Computed values

Crystal & Symmetry & Functional & Result \\
\hline
Y2Ni3Ge & R-3m, rhombohedral & r2SCAN meta-GGA & ρλ along the worst axis 15.0 ×10⁻¹⁶ Ω m² \\
Sr4Mn3Ge3O15 & P63/m, hexagonal & r2SCAN+U & ρλ along the worst axis 158 ×10⁻¹⁶ Ω m²; degree of transport spin polarisation 100 % \\
Ca4RhGa & C2/c, monoclinic & r2SCAN meta-GGA & ρλ along the worst axis 54.6 ×10⁻¹⁶ Ω m² \\
LaCoNi2 & R-3m, rhombohedral & r2SCAN meta-GGA & ρλ along the worst axis 24.8 ×10⁻¹⁶ Ω m² \\